| formula | symmetry | method | result |
|---|---|---|---|
| Ca$_{2}$AlTaO$_{6}$ | Fm-3m, cubic | WC | volume of the conventional unit cell 452.6 Å³; number of atoms in the cell 40 |
| Hg$_{2}$SeTe | P3m1, trigonal | Stillinger-Weber (force field) | unit cell volume 123.3 Å³; number of formula units Z 1 |
| Ca$_{3}$Zr$_{2}$O$_{7}$ | Cmcm, orthorhombic | r2SCAN+rVV10 | unit cell volume 649.9 Å³; number of atoms in the cell 48 |
| Nb$_{3}$VO$_{10}$ | P2$_{1}$/c, monoclinic | r²SCAN | cell volume 653.0 Å³; number of atoms in the cell 56 |